{"compound": "Bi2HfMgPd2", "space_group": "#122", "method": "r2SCAN + SOC", "remark": "The undoped crystal's own electrons and holes change the coefficient by 10 μV/K or more up to 10¹⁹ per cm³ at 300 K, up to 10²⁰ at 600 K and up to 10²⁰ at 900 K, and the second set's often at heavier doping and lower temperature too. Those values hang on the overlap, and on giving electrons and holes the same relaxation time. HSE06 gives these bands no gap", "undoped conductivity over relaxation time (300 K) [×10¹⁸ per Ω m s]": 2.0, "undoped conductivity over relaxation time (600 K) [×10¹⁸ per Ω m s]": 4.4, "undoped conductivity over relaxation time (900 K) [×10¹⁸ per Ω m s]": 7.8}
{"compound": "HfNb2Sb", "space_group": "#63", "method": "r2SCAN", "mean Bader basin volume (Hf) [Å³]": 16.9, "mean Bader basin volume (Nb) [Å³]": 17.9, "mean Bader basin volume (Sb) [Å³]": 27.4}
{"compound": "BaMnSe3Sr(101) slab", "space_group": "#62", "system": "Mn-terminated, with 3 Se beneath", "method": "r2SCAN+rVV10", "calculated gap at face [eV]": 1.85}
{"compound": "As2Ba3Cr2O5Sc2", "space_group": "#139", "system": "-3% biaxial strain in the (100) plane", "method": "HSE06", "calculated band gap [eV]": 0.00}
{"compound": "AuInMg3", "space_group": "#221", "method": "r2SCAN", "states at the Fermi level [per eV per atom]": 0.28}
{"compound": "C8H24La2O20P4", "space_group": "P-1", "method": "r2SCAN+rVV10", "energy above hull [meV/atom]": 81, "cohesive energy [eV/atom]": 4.75, "density [g/cm³]": 2.50}
{"compound": "CoNi3Cu2", "space_group": "Pmn21", "system": "(100) surface, 7.4 Å film", "method": "PBEsol", "work function [eV]": 4.55}
{"compound": "Cl7SbSn2", "space_group": "#15", "method": "r2SCAN+rVV10", "field gradient Vzz (Sn) [×10²¹ V/m²]": -21.5, "field gradient's asymmetry (Sn)": 0.34, "field gradient Vzz (Sb) [×10²¹ V/m²]": -18.9, "field gradient's asymmetry (Sb)": 0.50, "quadrupole coupling size (Sb) [MHz]": 249, "highest NQR line (Sb) [MHz]": 71.5}
{"compound": "cubic OSZr", "system": "neutral vacancy on the sulfur sublattice (V(S)), S-rich", "method": "r2SCAN", "unrelaxed formation energy [eV]": 4.03, "change of net moment [μB]": 0.0}
{"compound": "langasite-type Al3Ca3NbO14Si2", "method": "r2SCAN shifted to the HSE06 gap", "refractive index at 589 nm (across c)": 1.77, "refractive index at 589 nm (along c)": 1.81}
{"compound": "GeSr3Te4", "space_group": "#31", "method": "HSE06", "calculated least direct gap [eV]": 2.33, "calculated band gap with spin-orbit coupling [eV]": 1.99, "calculated least direct gap with spin-orbit coupling [eV]": 2.29}
{"compound": "orthorhombic PtO2(010)/cubic CaF2(110) heterointerface", "method": "r2SCAN+rVV10 with HSE06 band edges", "valence offset (film less substrate) [eV]": 0.43, "conduction offset (film less substrate) [eV]": -6.95}
{"compound": "TiVW2", "space_group": "P4/mmm", "method": "PBEsol", "resistivity times mean free path, ρλ (in the basal plane) [10⁻¹⁶ Ω m²]": 4.555, "resistivity times mean free path, ρλ (along c) [10⁻¹⁶ Ω m²]": 5.343}
{"compound": "Ba5Hf4S13(102) slab", "space_group": "#139", "system": "BaS-terminated, with HfS2 beneath", "method": "r2SCAN+rVV10", "tensile surface stress averaged over directions [N/m]": 0.7}
{"compound": "Al3C3Dy", "space_group": "#194", "method": "r2SCAN", "shear modulus [GPa]": 148, "Young's modulus [GPa]": 344, "Poisson ratio": 0.16, "density [g/cm³]": 5.31, "hydrostatic bulk modulus [GPa]": 169, "universal anisotropy index": 0.02}
{"compound": "Cu6S8WZr", "space_group": "#216", "method": "r2SCAN+rVV10", "volume [Å³/atom]": 20.2}
{"compound": "K3Na2AuP2", "space_group": "P63/mmc", "method": "HSE06", "calculated band gap [eV]": 1.25}
{"compound": "ScSrTe4Y", "space_group": "#10", "method": "r2SCAN+rVV10", "rms displacement along one axis at 0 K (Sr) [Å]": 0.046, "rms displacement along one axis at 0 K (Y) [Å]": 0.043, "rms displacement along one axis at 0 K (Sc) [Å]": 0.050, "rms displacement along one axis at 0 K (Te) [Å]": 0.040}
{"compound": "NHS7", "space_group": "Pnma", "experimental value": "density 2.01 g/cm³ (orthorhombic)", "method": "r2SCAN+rVV10", "energy above hull [meV/atom]": 103, "cohesive energy [eV/atom]": 3.15, "density [g/cm³]": 2.05}
{"compound": "CaWON2", "space_group": "P1", "method": "r2SCAN", "remark": "signs depend on the cell's orientation", "Pockels coefficient (r41) [pm/V]": -3.15, "Pockels coefficient (r52) [pm/V]": -3.06, "Pockels coefficient (r43) [pm/V]": 1.54, "Pockels coefficient (r61) [pm/V]": 1.19, "Pockels coefficient (r21) [pm/V]": -0.66, "Pockels coefficient (r53) [pm/V]": -0.29}
{"compound": "Co8VY3", "space_group": "#160", "method": "r2SCAN", "magnetic moment [μB/atom]": 0.74}
{"compound": "NbTaTi2", "space_group": "#63", "method": "r2SCAN", "sizes of spin moments (with spin-orbit coupling, Ti) [μB]": 0.78, "net spin moment (with spin-orbit coupling) [μB per formula unit]": 2.12}
{"compound": "FeSb2O4", "space_group": "P42/mbc", "method": "revPBE", "remark": "in its own antiferromagnetic order", "magnetic moment [μB/atom]": 0.00}
{"compound": "Li3AlF6", "space_group": "Pna21", "system": "Mg on Li's site, site 4a at 0.1 0.05 0", "method": "r2SCAN with HSE06 band edges", "unpaired electrons (charge +1)": 0.00, "unpaired electrons (charge 0)": 1, "unpaired electrons (charge -1)": 0.00}